{"formula": "ZrO2", "sg": "P21/c", "case": "Na migration by the interstitial mechanism, monoclinic, charge +1", "xc": "HSE06", "migration energy for two-dimensional diffusion in the (-1 0 2) plane [eV]": 2.42}
{"formula": "aluminium nitride", "sg": "P63mc, no. 186", "case": "diffusion of interstitial Ru, wurtzite, q = +1, unpaired electrons: 1", "xc": "HSE06", "remark": "r2SCAN's barrier changed by +0.38 eV from the smaller supercell to the larger, so it may not be converged in the cell's size; The lowest form's or the saddle's largest moves, in the smaller cell and then in HSE06, add up to over 0.8 Å, so HSE06's value is less sure", "migration energy for two-dimensional diffusion in the (0 0 1) plane [eV]": 1.63}
{"formula": "hafnium(IV) silicate", "sg": "I41/amd, no. 141", "case": "diffusion of interstitial Cu, zircon-type, q = +1", "xc": "r2SCAN", "migration barrier along [0 0 1] [eV]": 0.04, "three-dimensional diffusion barrier (upper limit) [eV]": 2.34}
{"formula": "elemental silicon", "case": "diffusion of Si-site O via Si vacancies, diamond-cubic, q = -2", "xc": "HSE06", "remark": "In HSE06 the form with 2 unpaired electrons is 0.09 eV lower, and its own barrier is 1.96 eV; this method missed its lab check", "migration energy Em for 3D transport [eV]": 1.71}
{"formula": "Ge", "case": "B migration by the interstitial mechanism, diamond-cubic, charge +1", "xc": "r2SCAN", "migration energy Em for 3D transport [eV]": 0.54}
{"formula": "silicon(IV) oxide", "case": "diffusion of interstitial Ge, α-quartz, q = +2", "xc": "RPA+ on r²SCAN's orbitals", "remark": "this method missed its lab check", "migration barrier along [0 0 1] [eV]": 0.15}
{"formula": "zinc monoselenide", "case": "diffusion of interstitial Ti, zinc-blende, q = +1, unpaired electrons: 3", "xc": "r2SCAN", "remark": "The search reached its limit of time before it had tried every likely hop, so a lower path is likelier than usual; If the spin changes on the way, to 1 unpaired electrons, the barrier in r2SCAN could be as low as 1.28 eV; this method missed its lab check", "migration energy Em for 3D transport [eV]": 1.47}
{"formula": "TiO2", "sg": "I41/amd", "case": "Br migration by the interstitial mechanism, anatase, charge -1", "xc": "HSE06", "migration energy for two-dimensional diffusion in the (0 0 1) plane [eV]": 0.86}
{"formula": "aluminium oxide", "case": "diffusion of interstitial Ag, corundum, q = +2, unpaired electrons: 1", "xc": "HSE06", "remark": "this method missed its lab check", "migration energy Em for 3D transport [eV]": 1.99}
{"formula": "wurtzite magnesium telluride", "case": "diffusion of interstitial Mg, ion charge: 2, path: the easiest", "xc": "r²SCAN+rVV10 on a learned potential's paths", "activation barrier for hopping [eV]": 0.54}
{"formula": "gallium monoarsenide", "case": "diffusion of interstitial W, zinc-blende, q = +2, unpaired electrons: 2", "xc": "RPA+ on HSE06's orbitals", "remark": "The search reached its limit of time before it had tried every likely hop, so a lower path is likelier than usual; If the spin changes on the way, to 4 unpaired electrons, the barrier in r2SCAN could be as low as 1.17 eV; If the spin changes on the way, to 4 unpaired electrons, the barrier in HSE06 could be as low as 1.24 eV", "migration energy Em for 3D transport [eV]": 1.64}
{"formula": "trisilicon tetranitride", "sg": "P63/m, no. 176", "case": "diffusion of interstitial P, β-phase, q = +1", "xc": "HSE06", "migration barrier along [0 0 1] [eV]": 0.42}